DFT results

Rh3CoRu4 (space group P2/m)
functional: SevenNet-0 (machine-learned potential)
volume of the unit cell: 109.5 Å³
number of atoms in the cell: 8

Pb7STe6 (space group C2/m, #12)
functional: GGA-PBEsol
cell volume: 901.9 Å³
number of formula units Z: 2

In2Al2SbAs3 (space group Pm)
functional: PET-OMat-S (machine-learned potential)
unit cell volume (8 atoms): 224.3 Å³

CaGaPO (space group P3m1, #156)
functional: GGA-PBEsol
conventional cell volume: 69.97 Å³
number of formula units Z: 1
volume per atom: 17.49 Å³

Li5Zn4 (space group P-3m1, #164)
functional: r²SCAN
unit cell volume: 130.8 Å³
number of atoms in the cell: 9
volume per atom: 14.53 Å³

Ir4Al5 (space group P-1)
functional: GGA-PBEsol
remark: doubtful: it relaxed to a cell whose proportions differ from the given one's by over 8%
volume of the unit cell: 126.6 Å³
number of formula units Z: 1

Al3BN4 (space group P-43m, #215)
functional: LDA
unit cell volume: 72.44 Å³
number of formula units Z: 1

Y2C3 (space group I-43d)
functional: GGA-PBEsol
volume of the unit cell (Z = 8): 539.7 Å³
volume per atom: 13.49 Å³

Ti2Fe3P2 (space group R3m)
functional: r2SCAN-L
conventional cell volume (hexagonal axes): 252.2 Å³
number of formula units Z: 3

Nd10OSe14 (space group I41/acd, #142)
functional: r2SCAN+D4
volume of the unit cell: 5092 Å³
number of atoms in the cell: 200

CdSnS2 (space group P4/nmm, #129)
functional: rev-vdW-DF2
volume of the conventional unit cell (8 atoms): 236.3 Å³

Al5P3As2 (space group I-4m2)
functional: SOGGA
conventional cell volume: 425.3 Å³
number of atoms in the cell: 20

TiNb15Co16Ge12Si4 (space group Pm, #6)
functional: r²SCAN
cell volume: 659.0 Å³
number of formula units Z: 1
volume per atom: 13.73 Å³

SnGeNb2(PO4)6 (space group R3)
functional: r2SCANh
volume of the unit cell (hexagonal axes): 1369 Å³
number of formula units Z: 3

ordered TlI0.5Br0.5 (space group R-3m, #166)
functional: r2SCAN+rVV10
unit cell volume (hexagonal axes, 12 atoms): 465.8 Å³

BaAl2ZrO6 (space group P21/c)
functional: GGA-PBEsol
unit-cell volume (Z = 2): 271.8 Å³
volume per atom: 13.59 Å³

rock-salt zirconium monophosphide
functional: r²SCAN
cell volume: 148.2 Å³
number of formula units Z: 4

In3Sn (space group Pm-3m, #221)
functional: LDA
volume of the conventional unit cell: 100.5 Å³
number of atoms in the cell: 4
volume per atom: 25.12 Å³

TiNi2 (space group Fd-3m)
functional: EAM (force field)
volume of the unit cell (Z = 8): 308.5 Å³

NiRhIn2 (space group Fm-3m, #225)
functional: r²SCAN
volume of the conventional unit cell: 254.6 Å³
number of atoms in the cell: 16
volume per atom: 15.91 Å³

ReAl2Si (space group P42/mnm, #136)
functional: r²SCAN
unit cell volume (16 atoms): 282.7 Å³

Bi2RuFeO6 (space group R3, #146)
functional: GGA-PBE
unit cell volume (hexagonal axes): 384.9 Å³
number of formula units Z: 3
volume per atom: 12.83 Å³

CuHf15O32 (space group P1, #1)
functional: PBE0
cell volume V (Z = 1): 534.2 Å³

CsH2PO2 (space group Pnma)
functional: r²SCAN
conventional cell volume (Z = 4): 444.0 Å³